DFT results

rVV10 run on KInSe2 (C2/c) (remark: it relaxed far from the starting structure) finished: formation enthalpy = -0.89 eV per atom
r2SCAN run on rubidium hydrogen sulfate (RbHSO₄) (P2₁/c, monoclinic) finished: formation enthalpy = -1.67 eV per atom [lab value: RbHSO4 (orthorhombic): formation enthalpy = -273.7 kcal/mol]
r2SCAN+rVV10 run on CsK₃O₂ (Pn3̄m, cubic) finished: E_above_hull = 58 meV atom⁻¹, cohesive energy = 2.69 eV per atom, density ρ = 3.32 g/cm³
HSE06 run on La₂O₄SeSi (Pbcm, orthorhombic), F substitutional on O (F_O), reduced coordinates (0.23, 0.58, 0.03), position 8e finished: (−1/+1) transition level above the valence band = 2.57 eV, (−1/+1) transition level below the conduction band = 1.18 eV
r2SCAN run on Ag₅Cl₈Na₃ (R3̄m, rhombohedral) finished: electron effective mass = 0.34 m_e
the study of doping limits (r2SCAN+rVV10, against HSE06's band edges) run on CdSSeZn (Pmc2₁, orthorhombic) finished: p-type dopability limit above the valence band edge = -0.32 eV, n-type doping limit below the conduction band minimum = -0.33 eV, larger of the doping-limit offsets EC − E_lim(n) and E_lim(p) − EV = -0.32 eV
r2SCAN run on BiHgPd₄Zn₂ (I4/mmm, tetragonal) finished: bulk modulus B0 = 124 GPa
r2SCAN run on Hf6ON2 (P-31m) finished: cell volume per atom = 15.3 Å3/atom
r2SCAN + SOC run on K2AgAs (Cmcm), electrons finished: S at carrier concentration 1e+18 cm⁻³ and T = 600 K = -512 μV K⁻¹, S at carrier concentration 1e+19 cm⁻³ and T = 600 K = -316 μV K⁻¹, S at carrier concentration 1e+20 cm⁻³ and T = 600 K = -145 μV K⁻¹, S at carrier concentration 1e+21 cm⁻³ and T = 600 K = -67 μV K⁻¹
rMS-RPBEl run on Al₄Lu₂NiSi₂ (I4/mmm, tetragonal) finished: formation enthalpy = -0.55 eV per atom
HSE06 run on CdP2 (Pna21), (100) surface, ending in Cd over P, from the bulk band edges finished: surface ionization potential = 5.01 eV
r2SCAN+rVV10 run on bismuth oxyselenide (112) [I4/mmm] deposited on silver orthosilicate (111) [P4₂/n] finished: work of separation (WoS) = 1.03 J m⁻², closest atomic contact across the interface = 2.19 Å, potential step due to the interface dipole = -1.01 eV
r2SCAN run on CoFe₂Ir₃ (Cmmm, orthorhombic) finished: largest sphere-integrated spin magnetisation = 3.34 μ_B
r2SCAN run on Cs₂F₅OV (I4mm, tetragonal) finished: Cs 5p PDOS per atom integrated over occupied states = 6.0, occupied Cs 5p band centre relative to the VBM = -4.50 eV, V 3d PDOS per atom integrated over occupied states = 2.7, occupied V 3d band centre relative to the VBM = -2.98 eV, O 2p PDOS per atom integrated over occupied states = 4.6, occupied O 2p band centre relative to the VBM = -1.06 eV
r2SCAN run on InMg₁₅ (P6̄m2, hexagonal) finished: reflectance at 450 nm = 91 %, reflectance at 550 nm = 90 %, reflectance at 633 nm = 90 %, reflectance at 650 nm = 90 %
r2SCAN and r2SCAN+rVV10 run on magnesium indium telluride (MgIn₂Te₄) (P4̄2m, tetragonal) finished: high-frequency dielectric constant = 7.68, vibrational part of the static dielectric constant = 2.89, n = 2.77, birefringence Δn = 0.048, below-bandgap Fresnel reflectance = 0.221, clamped-ion polarisability = 40.5 Å³ per formula unit
r2SCAN run on As₂BaO₈Sr₂ (R3̄m, rhombohedral) finished: cell volume per atom = 14.4 Å3/atom
r2SCAN run on NiAu7 (Fm-3m), (111) surface, no spin finished: surface energy γ = 0.96 J m⁻²
HSE06 run on O₆RbTaTe (P3̄1c, trigonal) finished: theoretical direct band gap = 4.08 eV
r2SCAN+rVV10 run on BrCl₄In (C2/c, monoclinic) finished: hole mass 2° off the a-axis = 1.2 m_e, hole effective mass at 2° from the c* axis = 27 m_e, mh* along b = 39 m_e
r2SCAN+D3(BJ) run on magnesium orthosilicate (Mg₂SiO₄) (Cmc2₁, orthorhombic), Ti substitutional on Si (Ti_Si), 1 in every 10 substituted finished: ΔE_sub = -1.05 eV
Boltzmann equation in PET-MAD, on a structure that the potential relaxed and DFT didn't run on BiO₃Y₃ (P4₂/mnm, tetragonal), temperature: 300 finished: average phonon broadening relative to mode frequency at room temperature from the BTE with a machine-learning force field = 12.74 %
r2SCAN run on Na3SnSi3O9F (C2/m) finished: E_above_hull = 0.0 meV atom⁻¹, cohesive energy = 5.44 eV per atom, density ρ = 3.23 g/cm³, energy of formation including the spin-orbit interaction = -2.675 eV per atom
r2SCAN run on NaS₂Yb (R3̄m, rhombohedral) finished: worst-axis ρ0λ = 369 ×10⁻¹⁶ Ω m²